Computed values

We ran HSE06 on Lu3NbO7 (space group C2221) and found that its HSE06 Fermi surface complexity factor for electrons is 1.1, its minimum eigenvalue of the electron effective mass tensor at the HSE06 level is 0.86 m0, its HSE06 conduction-band effective mass in the heavy-mass direction is 3.96 m0, its HSE06 minimum direct CB1–CB2 splitting near the CBM is 0.19 eV, its assured Nv*K* for electrons (HSE06) is 1.1 and its assured m*_DOS,e (HSE06) is 1.81 m0.